Simulation summary

When the C2 Ge1 Nb3(10$\bar{1}$0) surface (space group No. 194) is calculated with r2SCAN, the adsorption energy of whole H2O in r2SCAN is -0.72 eV.
We ran r2SCAN on the Ag1 Bi1 Nb6(001) surface (space group No. 129) and found that its adsorption energy of whole H2O in r2SCAN is -0.11 eV.
When the C1 N1 Zr4(100) surface (space group No. 109) is calculated with r2SCAN, the adsorption energy of whole H2O in r2SCAN is -1.15 eV.